First-principles data

Task: estimate the MACE-MPA-0 (machine-learned potential) result for BaSrGe2N4 [I-4, tetragonal].
Answer: unit cell volume 245.8 Å³, number of atoms in the cell 16 and volume per atom 15.36 Å³

Task: estimate the DFT-PBEsol result for Y2Ga3Al3 [Pmmm, orthorhombic].
Answer: volume of the unit cell 149.1 Å³, number of formula units Z 1 and volume per atom 18.64 Å³

Task: estimate the MACE-MPA-0 (machine-learned potential) result for GaAlNAs [P3m1, trigonal].
Answer: cell volume (Z = 3) 200.3 Å³

Q: What does r²SCAN+rVV10 give for GaS [R3m]?
A: The cell volume V (hexagonal axes, Z = 6) is 258.5 Å³.

Q: What does DFT-PBEsol give for AlB2-type ZrB2?
A: The unit cell volume (3 atoms) is 30.21 Å³.

Q: What does EAM (force field) give for ZrNiCuAl [P-6m2]?
A: The volume of the conventional unit cell (Z = 2) is 124.0 Å³.

Q: What does DFT-r2SCAN give for In3Ga2Al2Sb7 [I-4m2, tetragonal]?
A: The volume of the conventional unit cell (Z = 2) is 886.5 Å³.

Q: What does r²SCAN+U+rVV10 give for RbNiScCl6 [P312, trigonal]?
A: The unit-cell volume is 253.2 Å³, the number of formula units Z is 1 and the volume per atom is 28.13 Å³.

Q: What does DFT-r2SCAN give for Y2PTe [Cmcm, orthorhombic]?
A: The cell volume is 415.8 Å³, the number of formula units Z is 4 and the volume per atom is 25.98 Å³.

Q: What does DFT-PBEsol give for delafossite CuInO2 [R-3m, rhombohedral]?
A: The unit cell volume (hexagonal axes, 12 atoms) is 162.3 Å³ and the volume per atom is 13.53 Å³.

Q: What does MACE-MPA-0 (machine-learned potential) give for Au4Ag [R-3m, rhombohedral]?
A: The cell volume (hexagonal axes, 15 atoms) is 270.4 Å³.

Task: estimate the DFT (LDA) result for Li3BiO4 [I-43m, cubic].
Answer: unit cell volume 633.4 Å³, number of atoms in the cell 64 and volume per atom 9.897 Å³

Task: estimate the HSE12s result for FeIrMnGa [F-43m, cubic].
Answer: cell volume (Z = 4) 230.4 Å³ and volume per atom 14.40 Å³

Task: estimate the DFT-PBEsol result for HfO2 [Pca21, orthorhombic].
Answer: volume of the conventional unit cell 130.6 Å³ and number of formula units Z 4

Q: What does mBEEF give for Zn2Ni3Si [R-3m, rhombohedral]?
A: The unit cell volume (hexagonal axes, Z = 3) is 213.3 Å³.

Task: estimate the DFT-r2SCAN result for La2Ni3Au4 [Fmmm].
Answer: unit cell volume (Z = 4) 661.7 Å³

Task: estimate the DFT-r2SCAN result for CaSrTi2O6 [Amm2, orthorhombic].
Answer: cell volume V 235.5 Å³ and number of atoms in the cell 20

Task: estimate the r²SCAN+rVV10 result for Bi7MnSb24Se48 [Cm].
Answer: unit-cell volume 4526 Å³ and number of atoms in the cell 160

Q: What does DFT-r2SCAN give for Y12Pd2Pb3 [I4/mmm, tetragonal]?
A: The conventional cell volume is 987.7 Å³ and the number of formula units Z is 2.

Q: What does SevenNet-0 (machine-learned potential) give for LiFe2IO6 [R3]?
A: The volume of the conventional unit cell (hexagonal axes) is 353.0 Å³ and the number of atoms in the cell is 30.

Task: estimate the DFT (LDA) result for SrSnO2 [P4mm, tetragonal].
Answer: unit cell volume 63.53 Å³, number of atoms in the cell 4 and volume per atom 15.88 Å³

Task: estimate the DFT-r2SCAN result for GdMnB4 [Cmmm].
Answer: unit cell volume 236.4 Å³ and number of formula units Z 4

Task: estimate the DFT-r2SCAN result for LiAgAl2 [Fm-3m, cubic].
Answer: conventional cell volume (16 atoms) 247.5 Å³ and volume per atom 15.47 Å³

Q: What does AM05 give for Y3Sc2InN6 [C2/m, monoclinic]?
A: The unit cell volume is 313.2 Å³ and the number of formula units Z is 2.

Task: estimate the DFT-r2SCAN result for HoPd2Si [Pnma, orthorhombic].
Answer: cell volume V 276.3 Å³ and number of formula units Z 4

Task: estimate the DFT (LDA) result for SnCd4SeTe4 [R3m, rhombohedral].
Answer: conventional cell volume (hexagonal axes) 771.8 Å³ and number of formula units Z 3

Q: What does DFT-r2SCAN give for RbNaP3 [Fmmm, orthorhombic]?
A: The unit cell volume is 1088 Å³, the number of atoms in the cell is 40 and the volume per atom is 27.20 Å³.

Task: estimate the DFT-PBEsol result for SrO2 [I4/mmm].
Answer: unit cell volume (Z = 2) 82.33 Å³ and volume per atom 13.72 Å³

Task: estimate the WC result for SrAuO2 [C2/m, monoclinic].
Answer: volume of the conventional unit cell (Z = 4) 248.9 Å³

Q: What does DFT-PBE give for Cs4Pt8Cd3Zn [P2/m, monoclinic]?
A: The volume of the conventional unit cell is 491.7 Å³, the number of formula units Z is 1 and the volume per atom is 30.73 Å³.

Q: What does vdW-DF3-opt1 give for Cs2GaH4F [P4/mmm]?
A: The unit cell volume is 155.3 Å³ and the number of formula units Z is 1.

Task: estimate the PET-MAD-S 1.6 (machine-learned potential) result for ferroelectric LiNbO3.
Answer: unit cell volume (hexagonal axes, 30 atoms) 315.9 Å³ and volume per atom 10.53 Å³